When SiGe5 in #115 is calculated with r2SCAN+rVV10, the formation energy is 0.01 eV per atom. When the Au4PtY5(101) surface in #123 (10.4 Å thick film) is calculated with hybrid DFT (HSE06), the density of states within about 0.2 eV of the Fermi level is 0.526 states/eV per atom. We ran DFT (r2SCAN) on BiInSc6 in #123 and found that its plasma frequency is 2.53 eV, its rms Fermi velocity is 2.95 ×10⁵ m/s, its resistivity times mean free path is 25.3 ×10⁻¹⁶ Ω m², its lowest plasma frequency is 2.32 eV, its highest plasma frequency is 2.62 eV and its resistivity times mean free path along best axis is 23.0 ×10⁻¹⁶ Ω m². When Sc2AsTe in #194 is calculated with DFT (r2SCAN), the mean linear thermal expansion at 300 K is 11.2 ppm/K, the mean linear thermal expansion from 300 to 1000 K is 11.9 ppm/K, the fully quasi harmonic thermal expansion at 300 K is 11.8 ppm/K, the electrons part of thermal expansion is 0.1 ppm/K, the mean Gruneisen parameter at 300 K is 1.52 and the thermal pressure at 300 K is 2.6 MPa/K. When Pd14CrAs in #38 is calculated with DFT (r2SCAN), the volume is 14.9 Å³ per atom. When Al3Ag4 in #12 is calculated with DFT (r2SCAN), the electrons per atom (filled shells, Ag 4d) is 9.8, the band centre from the Fermi level (filled shells, Ag 4d) is -5.59 eV, the electrons per atom (filled shells, Al 3p) is 2.4 and the band centre from the Fermi level (filled shells, Al 3p) is -4.04 eV. We ran DFT (r2SCAN) on ScF3 in R-3c (at 300 K) and found that its lattice thermal conductivity within one 100 nm grain (a) is 3.8 W/(m K), its lattice thermal conductivity within one 100 nm grain (b) is 3.8 W/(m K) and its lattice thermal conductivity within one 100 nm grain (c) is 4.2 W/(m K). When Si→N substitution at the TiSi(101)/Si(001) junction interface (impurity sheet density 1.69×10¹⁴ cm⁻²) is calculated with DFT (r2SCAN) (remark: another sort of site lies lower; a lone dopant may differ; an idealized interface; this method failed its lab check), the energy relative to the main interface site (in place of Si, in the first atomic layer of TiSi) is 0.14 eV, the energy relative to the main interface site (in place of Si, in the second atomic layer of TiSi) is 0.00 eV, the energy relative to the main interface site (in place of Si, in the interior of TiSi) is 0.42 eV and the energy relative to the main interface site (as an interstitial, in the interior of TiSi) is 0.13 eV.